With RPA@r2SCAN, we obtain for Ti₂TaMoRh₂ (space group P4mm) (remark: doubtful: it includes the strain energy of another functional's geometry) a formation energy per atom of -0.3 eV/atom.